Simulation summary

r²SCAN+rVV10 shifted to the HSE06 gap run on C4H4Br2CuN8O6 (P2_1/c, #14) finished: long-wavelength limit of the optical refractive index n∞ = 1.80, high-frequency dielectric constant = 3.24, refractive index at 589 nm = 1.84, zero-frequency electronic birefringence Δn(0) = 0.175, birefringence value (Δn) at λ = 589 nm = 0.185, νd = 31
PBE0 run on HfZrO4 (Pc), Mg on Hf's site next to Ti on Hf's site, an ordered alloy finished: (0/2−) charge transition level above the VBM = 1.52 eV, (2−/3−) charge transition level above the VBM = 4.50 eV, (3−/4−) charge transition level above the VBM = 5.78 eV
HSE06 run on Sr3Cr2MoO9 (strontium chromium molybdenum oxide) (P-3m1, #164), (10-11) face, outermost layer SrO, subsurface CrO2, SrO and MoO2, from the bulk band edges finished: surface ionization potential = 5.22 eV
GGA-PBEsol run on Mg2CdZnTe4 (P-42m) (remark: without LO-TO splitting) finished: highest optical phonon frequency at Γ = 263 cm⁻¹
r²SCAN run on KNaRhF6 (potassium sodium rhodium fluoride) (P312, #149) finished: 3p-projected electron count per K site in the occupied bands = 6.0, occupied K 3p band centre relative to the VBM = -10.96 eV, 4d-projected electron count per Rh site in the occupied bands = 6.6, occupied Rh 4d band centre relative to the VBM = -3.28 eV, 2p-projected electron count per F site in the occupied bands = 5.6, occupied F 2p band centre relative to the VBM = -3.52 eV
GGA-PBEsol run on Co3Pt2Ni4 intermetallic, (100)-oriented slab, approximately 11 Å thick, indexed in the ordered unit cell, with Cu on the outermost Ni sites finished: total magnetic moment per atom = 0.94 μB/atom
r²SCAN+U run on ZnFe5O8 (I-4m2) finished: incompressibility = 181 GPa
r²SCAN run on ordered NiPtGe0.5Si0.5 (P4mm, #99) finished: PDOS(EF) of nickel 3d orbitals per eV per atom of Ni = 0.14, PDOS(EF) of platinum 5d orbitals per eV per atom of Pt = 0.056, PDOS(EF) of germanium 4s orbitals per eV per atom of Ge = 0.028, PDOS(EF) of germanium 4p orbitals per eV per atom of Ge = 0.10, PDOS(EF) of silicon 3p orbitals per eV per atom of Si = 0.10
HSE06 run on Ba2AlOsO6 (barium aluminum osmium oxide) (Fm-3m, #225) finished: calculated min. direct gap = 2.15 eV
optB88-vdW+SOC run on TiNbO4 (titanium niobium oxide) (I-4m2, #119), uniaxial strain ε = +2% along [001] finished: D(E) averaged from about 0.2 eV below to about 0.2 eV above EF = 0.633 states/eV per atom, maximum local spin moment = 0.455 μ_B, maximum absolute local orbital moment = 0.017 μ_B
r²SCAN run on La2V2N3 (lanthanum vanadium nitride) (C2/m, #12) finished: magnitude of the V quadrupole coupling constant = 8.01 MHz, highest-frequency V NQR line = 1.63 MHz
r²SCAN run on Ba2Pt3AgSi4 (barium platinum silver silicide) (P-4m2, #115) finished: imaginary part of the interband dielectric function at 0.5 eV = 65, imaginary part of the interband dielectric function at 0.75 eV = 51, imaginary part of the interband dielectric function at 1 eV = 33, imaginary part of the interband dielectric function at 1.25 eV = 22, imaginary part of the interband dielectric function at 1.5 eV = 20, imaginary part of the interband dielectric function at 2 eV = 12
r²SCAN run on Sr2LaScO5 (strontium lanthanum scandium oxide) (Pm, #6) finished: total magnetic moment per atom = 0.00 μB/atom
r²SCAN run on LaPaC2 (R-3m), (10-14) surface finished: surface energy γ = 0.78 J/m2
PBEsol+D3 run on C6H3F5O3Se (P-1), at 1.5 GPa finished: calculated VBM–CBM gap = 3.08 eV
r²SCAN run on La2PtGa8 intermetallic (P4/mmm, #123) finished: Vzz at the La nucleus = 0.56 ×10²¹ V/m², La quadrupolar asymmetry parameter ηQ = 0.00, magnitude of the La quadrupole coupling constant = 2.77 MHz, highest-frequency La NQR line = 0.593 MHz